crystal  space group  functional  lattice contribution to the a-axis thermal conductivity at 300 K (HSE06 + BTE) [W m-1 K-1]  phononic thermal conductivity κph parallel to the crystallographic b axis at 300 K from the BTE at the HSE06 level [W m-1 K-1]  c-axis lattice thermal conductivity at 300 K from the Boltzmann transport equation with HSE06 [W m-1 K-1]  mean free path above which phonons carry half of the heat at 300 K (Boltzmann transport, HSE06) [nm]  HSE06-BTE average κ_lat at 300 K with no isotope scattering [W m-1 K-1]  relative weight of the four-phonon channel in the scattering of phonons that carry heat, from HSE06-based Boltzmann transport at 300 K [%]
AgCo4InSe8  F-43m  hybrid DFT (HSE06)  8.43  8.43  8.43  145.5  8.56  5.3
Mg3ZnS4  P-43m  hybrid DFT (HSE06)  17.82  17.82  17.82  73.8  18.78  8.9
cubic ordered Mg0.75Hg0.25Te  No. 215  hybrid DFT (HSE06)  3.06  3.06  3.06  50.8  3.12  21.5